{"compound": "stannite CuInS4Zn2", "system": "(110) facet", "method": "HSE06, as a correction to r2SCAN+rVV10", "surface ionisation energy (IE) of the most stable crystal face calculated with HSE06 [eV]": 6.13, "surface electron affinity χ calculated with HSE06 [eV]": 3.93}